Calculated properties

## (01$\bar{1}$1) Cr$_2$Al$_4$O$_9$ surface (space group P$\bar{3}$c1, trigonal), terminated by a half-occupied layer of O, with Al, a half-occupied layer of O and O beneath
r2SCAN+U results
outer atoms move out from slab middle (O): -0.04 Å

## a-SiN$_{1.333}$, vanadium substituting for Si
HSE06 hybrid DFT results
remark: this method missed its lab check in oxides; a learned potential made the glass; only 3 of 6 sites gave a value
standard deviation over sites of the vertical level above valence band (charge 0 to +1): 0.54 eV